monoclinic AuSbSe [Pc, No. 7] / r2SCAN+rVV10 shifted to the HSE06 gap / refractive index in the long-wavelength limit 4.07 / electronic contribution to the dielectric constant 16.6 / real refractive index (589 nm) 4.80 / birefringence in the long-wavelength limit 0.870 / double refraction for 589 nm light 1.828 / E_onset (direct absorption, α = 1/μm) 0.84 eV
SrCuMg(PO4)2 [P-1] / r2SCAN+U / principal EFG component V_zz at the Sr site 6.25 ×10²¹ V/m² / asymmetry parameter of the electric field gradient at Sr 1 / magnitude of C_Q(Sr) 46.1 MHz / highest zero-field quadrupole resonance frequency of the Sr nuclei 7.02 MHz / principal EFG component V_zz at the Cu site -17.5 ×10²¹ V/m² / asymmetry parameter of the electric field gradient at Cu 0.10
MgCd4Se5 [I-4], Se vacancy, site 2c at 0 0.5 0.25 / r2SCAN+rVV10 with HSE06 band edges (remark: further charges may be stable) / ε(2+/0) − E_v 1.08 eV / E_c − ε(2+/0) 0.86 eV
K2CdSnBr6 [R3] / PBEsol / lowest zone-center optical phonon frequency (negative if imaginary) 33.20 cm^-1 / average high-frequency dielectric constant 4.464 / directionally averaged long-wavelength refractive index 2.113
tetragonal BaY4In5(101) surface [P4/mmm, No. 123], film 11.1 angstroms in thickness / r2SCAN+SOC (remark: doubtful) / near-Fermi-level density of states (DOS, window half-width ≈ 0.2 eV) 0.761 states/eV per atom
tetragonal YAu4Zn2 [I4/mmm, No. 139] / r2SCAN / elastic constant C11 163 GPa / elastic constant C12 126 GPa / elastic constant C13 81.8 GPa / elastic constant C33 216 GPa / elastic constant C44 16.6 GPa / elastic constant C66 23.5 GPa
cubic CuZnSn [F-43m, No. 216] / r2SCAN+rVV10 / formation enthalpy -0.01 eV/atom
orthorhombic WAlSe4 [Cmmm, No. 65] / HSE06 / atomic volume 22.4 Å3/atom
Re (0001)/HfN (110) / r2SCAN+rVV10 / work of separation 4.40 J m⁻² / W_ad (capped at 2γ_metal) 4.40 J m⁻² / wetting angle 68.1 deg / equilibrium interfacial distance d_0 2.14 Å
trigonal LiTlThCl6 [P-31c, No. 163] / r2SCAN+rVV10 / hole effective mass m_h* in the (001) plane 1.1 mₑ / hole effective mass along [001] 0.72 mₑ
amorphous Nb28.57O71.43 (at.%) / r2SCAN+rVV10 (remark: a learned potential made the glass) / volumetric mass density 4.32 g/cm^3
orthorhombic Li2PaSe3 [Immm, No. 71] / r2SCAN / calculated minimum vertical gap between the valence and conduction bands 0.79 eV / calculated E_g^SOC 0.63 eV
trigonal ScIn2N3 [P-3m1, No. 164] / PBEsol on HSE06 bands with spin–orbit coupling / μ_h (⊥ c, 300 K) 161.1 cm²/(V s) / c-axis μ_p at room temperature 46.14 cm²/(V s) / average hole mobility in the strained plane at room temperature 161.1 cm²/(V s) / μ_h (300 K, perpendicular to the strained plane) 46.14 cm²/(V s)
orthorhombic Al5N2PAs2 [Imm2, No. 44] / PBEsol / near-Fermi-level density of states (DOS, window half-width ≈ 0.2 eV) 0.054 states/eV per atom
tetragonal Ca2IrGa7 [P-4m2, No. 115] / r2SCAN / average interband dielectric loss factor ε″ over the 800–2500 nm band 28
rhombohedral Ag6NpCl12 [R-3, No. 148] / r2SCAN+U / density of electronic states at ε_F 0.26 per eV per atom